Crystal, Symmetry, Theory, Average Bader charge of Y [e], Average Bader charge of Nb [e], Average Bader charge of Se [e]
YNb3Se6, "P6_3/mcm, #193", r2SCAN meta-GGA, 1.94, 1.35, -1.00